Simulation summary

AuSbSe in C2/c | r2SCAN+rVV10 | ΔEf: -0.17 eV per atom